First-principles data

zinc-blende SiGe (space group F-43m), -2.4% biaxial strain in the (001) plane | LDA | strain energy E<sub>s</sub>: 12.18 meV atom⁻¹ | mean biaxial stress (tension positive): -3.986 GPa
Ta (space group Im-3m), +1% biaxial strain in the (001) plane | PET-OMAD-S (machine-learned potential) | strain energy E<sub>s</sub>: 1.211 meV atom⁻¹ | mean biaxial stress (tension positive): 1.110 GPa
antifluorite Mg<sub>2</sub>Si, uniaxial strain ε = -0.75% along [110] | CHGNet 0.3.0 (machine-learned potential) | strain energy E<sub>s</sub>: 0.078 meV atom⁻¹ | axial stress under uniaxial loading (tensile positive): -0.151 GPa
InAlP2 (space group P-4m2), -0.8% uniaxial strain along [110] | GFN1-xTB (tight binding) | strain energy E<sub>s</sub>: 0.269 meV atom⁻¹ | axial stress under uniaxial loading (tensile positive): -0.454 GPa
GaBAs<sub>2</sub> (space group R3m), -2.25% (0001) biaxial strain, out-of-plane dimension fixed | r2SCAN | strain energy E<sub>s</sub>: 13.72 meV atom⁻¹ | mean biaxial stress (tension positive): -5.639 GPa
Ni<sub>5</sub>PtFe<sub>2</sub> (space group P4/mmm), +1% uniaxial deformation along [001], cell otherwise fixed | PET-OMat-S (machine-learned potential) | strain energy E<sub>s</sub>: 0.829 meV atom⁻¹ | axial stress under uniaxial loading (tensile positive): 2.305 GPa
TiSiC<sub>2</sub> (space group R3m), +1.5% (0001) biaxial strain, out-of-plane dimension fixed | PBEsol | strain energy E<sub>s</sub>: 7.052 meV atom⁻¹ | mean biaxial stress (tension positive): 6.491 GPa
PtHfS<sub>2</sub>Se<sub>2</sub> (space group Pm), shear strain of +1.5% between the [010] and [100] directions | LDA | strain energy E<sub>s</sub>: 0.197 meV atom⁻¹ | shear stress component: 0.209 GPa
ZrCl<sub>4</sub> (space group P2/c), under biaxial strain of +1.5% in the (010) plane | PET-OMat-S+D3(BJ) (machine-learned potential) | strain energy E<sub>s</sub>: 0.981 meV atom⁻¹ | mean biaxial stress (tension positive): 0.362 GPa
KNaTa2O6 (space group P4/mmm), -1.2% biaxial strain in the (110) plane | PBE | strain energy E<sub>s</sub>: 4.724 meV atom⁻¹ | mean biaxial stress (tension positive): -4.752 GPa
ZnCa<sub>2</sub>N<sub>2</sub> (space group I4/mmm), under biaxial strain of -0.8% in the (001) plane | PET-MAD-S 1.6 (machine-learned potential) | strain energy E<sub>s</sub>: 1.134 meV atom⁻¹ | mean biaxial stress (tension positive): -1.454 GPa
Li<sub>3</sub>As (space group P6<sub>3</sub>/mmc), +3% uniaxial deformation along [0001], cell otherwise fixed | PBEsol | strain energy E<sub>s</sub>: 3.840 meV atom⁻¹ | axial stress under uniaxial loading (tensile positive): 2.466 GPa